Computed values

compound, symmetry, theory, theoretical insulating-spin bandgap [eV]
Ni2FeSnO6 (nickel iron tin oxide), No. 146, r2SCAN+U, 3.44
SrEuTe2 (strontium europium telluride), No. 166, r2SCAN+rVV10, 2.01